## CsBC3ClF9 (P213)
r²SCAN shifted to the HSE06 gap results
long-wavelength limit of the optical refractive index n∞: 1.46
optical dielectric constant: 2.14
589 nm refractive index: 1.47
Abbe number Vd: 84
photon energy hν at the 1 per micron onset of direct absorption: 8.52 eV
calculated energy difference ΔE (absorption onset minus band gap): 0.12 eV